crystal & space group & theory & remark & result \\
\hline
tetragonal V2Ti & I4/mmm, no. 139 & MEAM (force field) & doubtful: it relaxed to a cell whose proportions differ from the given one's by over 8% & unit-cell volume 91.23 Å³; number of atoms in the cell 6; volume per atom 15.21 Å³ \\
monoclinic Sn4Si3Ge & Cm, no. 8 & DFT-HSE06 & - & cell volume V 438.9 Å³; number of formula units Z 2 \\
L12 TiPd3 & Pm-3m & r2SCAN+rVV10 & - & cell volume V (4 atoms) 58.65 Å³; volume per atom 14.66 Å³ \\
tetragonal MnTl2Cl2Br4 & I4/mmm, no. 139 & SevenNet-0 (machine-learned potential) & - & unit cell volume 551.1 Å³; number of formula units Z 2; volume per atom 30.62 Å³ \\
orthorhombic Na2K2SiSe4 & Ccc2, no. 37 & r2SCAN+rVV10 & - & unit-cell volume 1027 Å³; number of formula units Z 4 \\
rhombohedral K3SbS3 & R3c, no. 161 & DFT-r2SCAN & - & unit cell volume (hexagonal axes) 1268 Å³; number of atoms in the cell 42; volume per atom 30.19 Å³ \\
orthorhombic SnCa2Ba & Cmcm, no. 63 & DFT-PBEsol & - & volume of the conventional unit cell (16 atoms) 610.9 Å³ \\
W2RuN & P-6m2 & PET-OMat-S (machine-learned potential) & - & volume of the conventional unit cell (Z = 1) 51.08 Å³ \\
tetragonal Ta4N5 & I4/m, no. 87 & DFT-PBEsol & - & conventional cell volume 198.1 Å³; number of atoms in the cell 18 \\
CdS & P63mc & PET-OMat-S (machine-learned potential) & - & unit cell volume 523.0 Å³; number of atoms in the cell 20 \\
tetragonal Sn2Zn7Na2As8 & P42/nmc, no. 137 & r2SCAN+rVV10 & - & unit-cell volume 834.9 Å³; number of formula units Z 2 \\
monoclinic Rb12GaGe4NbS18 & Cm, no. 8 & r2SCAN+rVV10 & - & unit-cell volume 2182 Å³; number of formula units Z 2 \\
rhombohedral ZrKTe2 & R3m, no. 160 & DFT-r2SCAN & - & volume of the conventional unit cell (hexagonal axes) 379.8 Å³; number of formula units Z 3 \\
monoclinic PdFe3As8 & P2/m, no. 10 & DFT-r2SCAN & - & volume of the conventional unit cell (12 atoms) 193.2 Å³; volume per atom 16.10 Å³ \\
orthorhombic Ta2Nb5TiC6 & Amm2, no. 38 & DFT-r2SCAN & - & unit cell volume (Z = 2) 346.8 Å³ \\
monoclinic Al44MgThSi14 & P2, no. 3 & DFT-r2SCAN & - & unit cell volume 968.4 Å³; number of atoms in the cell 60 \\
tetragonal SnGa3Ni4Ba2 & P-4m2, no. 115 & DFT-r2SCAN & - & volume of the conventional unit cell (Z = 1) 198.7 Å³ \\
trigonal TiSi3O8 & P3, no. 143 & DFT-PBEsol & - & cell volume V (12 atoms) 212.1 Å³ \\
AgCu4PdSn2 & R3m & PET-OMat-S (machine-learned potential) & - & cell volume V (hexagonal axes, 24 atoms) 379.2 Å³; volume per atom 15.80 Å³ \\
cubic Li3Au & Pm-3m, no. 221 & MACE-MPA-0 (machine-learned potential) & - & unit cell volume 64.23 Å³; number of formula units Z 1 \\
monoclinic Cr5S8 & C2/m, no. 12 & DFT-r2SCAN & - & volume of the unit cell (Z = 2) 451.4 Å³ \\
orthorhombic Al5Rh6Ti & Cmmm, no. 65 & optPBE-vdW & - & conventional cell volume (24 atoms) 332.8 Å³ \\
YCuZn4 & P-6m2 & DFT-r2SCAN & - & conventional cell volume 96.36 Å³; number of formula units Z 1 \\
tetragonal CuCoTi2 & P4/mmm, no. 123 & EAM (force field) & - & unit cell volume (4 atoms) 57.78 Å³ \\
orthorhombic Al4IrCo3 & Pmmm, no. 47 & PET-OMat-S (machine-learned potential) & - & unit cell volume 97.73 Å³; number of formula units Z 1; volume per atom 12.22 Å³ \\
LiMn3Te4 & P-3m1 & DFT-r2SCAN & - & cell volume V (Z = 1) 195.3 Å³ \\
MgSc4Ag5 & P4/mmm & DFT-PBEsol & - & cell volume (10 atoms) 190.7 Å³ \\
orthorhombic Cs4GeSiAs4 & I222, no. 23 & DFT-r2SCAN & - & conventional cell volume 736.0 Å³; number of atoms in the cell 20 \\
cubic Cd8Pt4Ca3 & Fm-3m, no. 225 & DFT-r2SCAN & - & unit-cell volume 2486 Å³; number of formula units Z 8 \\
orthorhombic Pt3NiTa6 & Amm2, no. 38 & mBEEF & - & cell volume (Z = 2) 319.0 Å³ \\
monoclinic Zr5C2N3 & C2/m, no. 12 & DFT-PBE & - & unit cell volume (20 atoms) 250.5 Å³ \\
Ni2Si3 & P-3m1 & DFT-PBE & - & volume of the conventional unit cell (Z = 1) 64.40 Å³ \\